Simulation summary

TlAg<sub>2</sub>PtBr<sub>8</sub> [P-1, No. 2] was studied in r2SCAN+rVV10, where its energy above hull equals 74 meV/atom, its cohesive energy equals 2.64 eV/atom, its states at Fermi level equals 0.24 per eV per atom, its unenhanced Sommerfeld coefficient equals 6.8 mJ/(mol K²), its density equals 6.13 g/cm³ and its formation energy with spin-orbit coupling equals -0.408 eV/atom.